formula; space group; method; remark; result
GaIn5N6; P3m1, #156; DFT (PBEsol); -; unit cell volume (Z = 1) 177.8 Å³
Al5GaP6; P-4m2, #115; GFN1-xTB (tight binding); -; "volume of the conventional unit cell (12 atoms) 259.3 Å³; volume per atom 21.61 Å³"
CaGeMg; P4/nmm, #129; DFT (PBEsol); -; "unit-cell volume 139.1 Å³; number of atoms in the cell 6; volume per atom 23.18 Å³"
Ca2O4Sn; I4/mmm, #139; PET-OMAD-S (machine-learned potential); -; cell volume (Z = 2) 191.1 Å³
MnRu2Ga; R-3m; PET-OMat-S (machine-learned potential); -; "unit cell volume (hexagonal axes) 161.2 Å³; number of atoms in the cell 12"
AlTi; I4_1/amd, #141; EAM (force field); doubtful: it relaxed to a cell whose proportions differ from the given one's by over 8%; "cell volume 139.5 Å³; number of formula units Z 4; volume per atom 17.43 Å³"
CuMn2Pt3; P4/mmm, #123; HSEsol; -; "unit-cell volume 85.26 Å³; number of atoms in the cell 6; volume per atom 14.21 Å³"
F6FeNi; R-3, #148; DFT (PBEsol); -; "cell volume (hexagonal axes) 283.5 Å³; number of formula units Z 3"
OZn; F-43m, #216; MACE-MPA-0+D3(BJ) (machine-learned potential); -; "cell volume 97.28 Å³; number of atoms in the cell 8"
Al6As2PSb3; Cm; DFT (PBEsol); -; volume of the conventional unit cell (Z = 2) 613.3 Å³
CsAgAsCl6; C2; optB88-vdW; -; "unit cell volume 590.0 Å³; number of atoms in the cell 18"
Ti4Co5Ni; P4/mmm; DFT (PBE); -; volume of the conventional unit cell (Z = 1) 127.3 Å³